Computed values

formula; symmetry; functional; result
tetragonal LaMn2B2; I4/mmm; DFT (PBE); "unit cell volume 143.8 Å³; number of atoms in the cell 10"
tetragonal Mg2Pd3Zn; P4/mmm; DFT (PBEsol); "unit cell volume 89.33 Å³; number of formula units Z 1"
cubic NiAuSb; F-43m; r2SCAN meta-GGA; "unit cell volume 219.6 Å³; number of formula units Z 4; volume per atom 18.30 Å³"
rhombohedral Hg3MoO6; R-3; r2SCAN+U; "unit cell volume (hexagonal axes) 466.2 Å³; number of atoms in the cell 30"
hexagonal AgF (argentous fluoride); P6_3/mmc; r2SCAN meta-GGA; "unit cell volume 56.72 Å³; number of atoms in the cell 4"
C; Fd-3m; SCC-DFTB+LJ (tight binding); "unit cell volume 45.96 Å³; number of atoms in the cell 8"
monoclinic Ta2W2Ru; C2/m; MS-B86bl; "unit cell volume 160.4 Å³; number of formula units Z 2"
Al6As5N; P31m; r2SCAN meta-GGA; unit cell volume (12 atoms) 241.4 Å³